First-principles data

crystal	symmetry	method	cell volume per atom [Å³ per atom]
BeMgRh₃	Pm3̄m	r2SCAN+rVV10	13.9
AsBr₂SbSr₄	I4̄m2	GGA-PBEsol	33.4
Y3Zn2Ge4	C2/m	r²SCAN	20.2
CoO₉Se₃Sr₂	P1̄	r2SCAN+U	15.2
Ba5Se4Te	Immm	GGA-PBEsol	36.4
Cu4SnTe4	P-1	r2SCAN+rVV10	24.7
NaV4O8	I-4	r2SCAN+U	11.1
ZrTa2W8	C2/m	HISS	16.5
Mo₃V₃W	P2₁/m	r²SCAN	14.6
AlN₂Sc	P3m1	PET-MAD-S 1.6 (machine-learned potential)	12.4
CuO₆SrTe	P3̄1c	BEEF-vdW	14.3
Ag₄AlGa₃	C2/m	r²SCAN	16.9